[DFT-r2SCAN] Ag2Y3Ce [P4/mmm]: conventional cell volume = 156.3 Å³, number of formula units Z = 1, volume per atom = 26.05 Å³
[r²SCAN+rVV10] BiTlCs2Br6 [I4/m]: unit cell volume (20 atoms) = 804.6 Å³
[DFT-PBEsol] SrGe2Sb2 [C2/m]: unit-cell volume = 275.5 Å³, number of atoms in the cell = 10
[HSEsol] Cu15O20As2 [P-1]: cell volume = 388.5 Å³, number of atoms in the cell = 37